| Formula | Symmetry | Case | measured | Theory | Result |
|---|---|---|---|---|---|
| tetragonal ThAs2 | I4/mmm, No. 139 | - | - | r²SCAN+rVV10 | transport spin polarization (negative if minority spins dominate) 0.0 % |
| tetragonal BaMn2Sb2 | I4/mmm, No. 139 | - | - | r²SCAN+rVV10 | mass density 5.91 g/cm3; energy relative to the most stable decomposition products -92 meV atom⁻¹; cohesive energy 3.69 eV per atom |
| rhombohedral GaInN2 | R-3m, No. 166 | - | - | PBEsol on HSE06 bands + spin-orbit coupling | one-third of the trace of the electron mobility tensor at room temperature 593.9 cm2/V·s; electron mobility perpendicular to the c axis at room temperature 586.9 cm2/V·s; electron mobility parallel to c at room temperature 608.0 cm2/V·s; isotropically averaged hole mobility (T = 300 K) 74.92 cm2/V·s; in-plane (ab) hole mobility at room temperature 58.22 cm2/V·s; c-axis hole mobility at room temperature 108.3 cm2/V·s |
| trigonal ScInGaN3 | P3m1, No. 156 | - | - | PET-OMAD-S (machine-learned potential) | frequency of the lowest Γ-point optical mode (negative values denote imaginary frequencies) 111.5 1/cm; mean phonon thermal conductivity κ_ph at a temperature of 300 K 5.479 W/mK; lattice thermal conductivity κ_⊥ (normal to c) at room temperature 5.562 W/mK; c-axis lattice thermal conductivity at room temperature 5.314 W/mK; orientation-averaged phonon thermal conductivity at room temperature for isotopically pure material 5.488 W/mK |
| AuAlSe2 | - | 2D sheet, +3% in-plane biaxial strain | - | PBE0@PBE | calculated lowest direct bandgap 2.160 eV |
| cubic SrSe | Fm-3m, No. 225 | at the lattice parameters of CaSe | - | LDA | electron effective mass 0.29 mₑ |
| rhombohedral Mn2PtVO6 | R3, No. 146 | - | - | r²SCAN+rVV10 | maximum atomic magnetic moment μ_max 3.88 Bohr magnetons; saturation magnetization 0.00 T; E(lowest non-FM order) − E(FM) -7 meV per magnetic atom |
| orthorhombic VS | Cmcm, No. 63 | at the lattice parameters of VSe | - | PBE | highest spin moment of any atom 2.777 Bohr magnetons |
| cubic PbRuO3 | Pm-3m, No. 221 | - | - | rSCAN | DOS near E_F (about ±0.2 eV) 0.276 states/eV per atom; spin polarisation in the vicinity of the Fermi level -45.41 %; highest spin moment of any atom 1.499 Bohr magnetons |
| orthorhombic LaTiN2F | Imm2, No. 44 | - | - | r²SCANh | E_form -2.29 eV per atom |
| BiOF | I4122 | - | - | HSE06 | E_form -1.58 eV per atom |
| triclinic TiTcS2Br2 | P-1, No. 2 | - | - | r²SCAN+rVV10 | magnetic moment per atom 0.00 μ_B/atom |
| orthorhombic LiAgSe | Fddd, No. 70 | - | - | r2SCAN | magnetic moment per atom 0.00 μ_B/atom |
| cubic LiAlSi | F-43m, No. 216 | - | - | PBEsol+D3(BJ) | frequency of the lowest Γ-point optical mode (negative values denote imaginary frequencies) 363.5 1/cm |
| trigonal Ru2CuNi | P3m1, No. 156 | at the lattice parameters of Ru2IrNi | - | r2SCAN | DOS near E_F (about ±0.2 eV) 1.072 states/eV per atom; mean magnitude of the group velocity on the Fermi surface 3.155 10⁵ m/s; polarization-averaged intraband plasma energy 5.352 eV; Drude plasma frequency for light polarized in the basal plane 5.682 eV; free-carrier plasma energy in the c direction 4.622 eV; direction-averaged ρλ 7.614 10⁻¹⁶ Ω m² |
| Ru3Rh | Pm-3m | - | - | PBEsol | E_form 0.08 eV per atom |
| LiNbF6 | C2/m | - | - | r2SCAN | volume 14.1 Å3/atom |
| rhombohedral Co2F3 | R-3c, No. 167 | start: HSE06 | - | spin-polarised G0W0 from HSE06 (with PBEsol+U's spin-orbit coupling added) | HSE06+G0W0 band gap with spin-orbit coupling 3.12 eV; splitting between majority- and minority-spin CBMs (HSE06-based G0W0, SOC included) 0.00 eV; HSE06+G0W0+SOC energy of the lowest empty d level relative to the conduction band minimum 1.50 eV |
| NbRuB | Pmma | - | - | r2SCAN | magnetic moment per atom 0.00 μ_B/atom |
| trigonal NaAlMo2O8 | P-3m1, No. 164 | - | NaAlMo2O8 (monoclinic, C2/c): optical gap 4.5 eV (ceramic, diffuse reflectance) | DD-r²SCANH with spin-orbit coupling | calculated E_g 6.99 eV |
| cubic K2Te | Fm-3m, No. 225 | - | - | PBE | magnetic moment per atom 0.00 μ_B/atom |
| cubic YMgAu2 | Fm-3m, No. 225 | - | - | r2SCAN | mass density 10.27 g/cm3; energy relative to the most stable decomposition products 9 meV atom⁻¹; cohesive energy 3.98 eV per atom; DOS at E_F 0.47 per eV per atom |
| ZrTaP2 | P63/mmc | - | - | HSE06 | calculated E_g 0.00 eV |
| pyrochlore-type PbTiO3 | - | - | - | r²SCAN+rVV10 | magnetic moment per atom 0.00 μ_B/atom |